r2SCAN+U gives the (1 1 0) surface of weberite-type Ag2NiGaF7 (outermost layer half a plane of F, subsurface F and F, from the bulk band edges) a surface ionisation energy of 6.96 eV.